DFT results

DFT-PBEsol gives ordered Nb₀.₅Ta₀.₅W [P4/mmm, no. 123] a bulk modulus B0 of 257 GPa.
DFT-PBEsol gives BiTlTe₂ [R3̄m, no. 166] an elastic stiffness coefficient c33 of 43.48 GPa, an elastic stiffness coefficient c44 of 33.02 GPa, a Poisson's ratio (Voigt–Reuss–Hill average) of 0.251, a longitudinal wave velocity of the polycrystalline aggregate of 2.768 km s⁻¹, an aggregate shear-wave velocity VS of 1.596 km s⁻¹ and a θD^el of 163.2 K.
DFT-PBE gives Cs2TaSbTe2 [Cmcm] a density of 4.29 g/cm³, a decomposition energy (negative if stable) of 161 meV atom⁻¹ and an atomization energy per atom of 3.36 eV atom⁻¹.
PET-MAD-S 1.6 (machine-learned potential) gives Nb₂Si₂CN [P4mm, no. 99] a GH of 95.80 GPa, a VRH Young's modulus of 251.4 GPa, an elastic stiffness coefficient c11 of 349.6 GPa, an elastic stiffness coefficient c12 of 193.1 GPa, an elastic stiffness coefficient c13 of 149.8 GPa and an elastic stiffness coefficient c33 of 327.0 GPa.
DFT-r2SCAN gives ZrLuF₇ [P2₁, no. 4] a total (electronic + ionic) dielectric constant of 8.
GW (G0W0 from PBE) predicts that brucite (MgH₂O₂) has a calculated smallest direct gap of 7.465 eV.
As measured, unstrained NbC (Fm-3m) has a resistivity of 50 μΩ cm (298 K, approximate value, very pure stoichiometric carbide) and an electron–phonon coupling constant of 0.61. As measured, unstrained NbC (cubic (A1), Fm-3m) has a resistivity of 35 μΩ cm. DFT-PBEsol predicts that NbC [P6̄m2, no. 187] (constrained to the WC lattice) has an e-ph resistivity at 300 K (I ∥ ab) of 30.39 μΩ-cm, a c-axis electron-phonon resistivity at 300 K of 28.30 μΩ-cm, an electron-phonon mass enhancement parameter λ of 1.098 and an electron MFP at 300 K of 2.553 nm.
DFT-r2SCAN gives ordered CuIn₀.₅Ga₀.₅O₂ [R3̄m, no. 166] a V/N of 12 Å³/atom.